## AsCl₃F₆HOP (Pnma, #62)
r2SCAN+rVV10 results
volume: 16.4 Å³ per atom

## Si5C3 (I-42m)
PBEsol results
volume: 12.4 Å³ per atom

## Bi₄S₇Sn (Cm, #8), -4.5% uniaxial deformation along [100]
r2SCAN results
volume: 26.0 Å³ per atom

## AuBiCa₂ (Fm-3m, #225), (001) plane strained biaxially by -0.75%
PBEsol results
volume: 25.9 Å³ per atom

## Sc2Se2Te (Immm), +0.5% biaxial strain in the (100) plane
PBEsol results
volume: 26.0 Å³ per atom

## Al₃LaYZn (R3m, #160)
r2SCAN results
volume: 20.9 Å³ per atom

## SnPtO4 (Cmmm), -1.5% biaxial strain in the (100) plane
r2SCAN results
volume: 11.2 Å³ per atom

## Pt₂Sr₄Zn₃ (C2/m, #12)
r2SCAN results
volume: 27.3 Å³ per atom

## Ga₂Si₃Y₃ (Cmcm, #63)
r2SCAN results
volume: 20.4 Å³ per atom

## Cr₂Sn (I4/mmm, #139)
PBEsol results
volume: 14.0 Å³ per atom

## As₂Ga₄NSb (R3m, #160)
PBEsol results
volume: 21.1 Å³ per atom

## C₆N₁₂Na₃PbTi₂ (R3, #146)
r2SCAN results
volume: 13.0 Å³ per atom